compound  space group  method  remark  result
NbTaAg<sub>2</sub>O<sub>6</sub>  No. 148  DFT (LDA)  -  unit cell volume (hexagonal axes) 349.0 Å³; number of formula units Z 3
TaTlSr<sub>2</sub>O<sub>6</sub>  No. 225  LAK  -  unit cell volume 588.6 Å³; number of atoms in the cell 40
Al<sub>3</sub>In<sub>3</sub>P<sub>4</sub>As<sub>2</sub>  No. 8  PET-OMat-S+D3(BJ) (machine-learned potential)  -  volume of the unit cell 566.0 Å³; number of formula units Z 2
ZrSe<sub>3</sub>  No. 11  GFN1-xTB (tight binding)  -  unit-cell volume (8 atoms) 175.7 Å³
AgCsS  No. 129  MACE-MPA-0 (machine-learned potential)  -  cell volume V 177.0 Å³; number of atoms in the cell 6
BaSrZnCd3Al2Si2  P1  DFT-PBEsol  -  cell volume 222.8 Å³; number of formula units Z 1; volume per atom 22.28 Å³
SnHf<sub>2</sub>S<sub>4</sub>Se<sub>2</sub>  No. 164  r2SCAN+D3(BJ)  -  unit cell volume 212.3 Å³; number of atoms in the cell 9; volume per atom 23.59 Å³
GeZr2O6  C2  rigid-ion Morse (force field)  doubtful: it relaxed to a cell whose proportions differ from the given one's by over 8%  conventional cell volume 315.2 Å³; number of formula units Z 2; volume per atom 17.51 Å³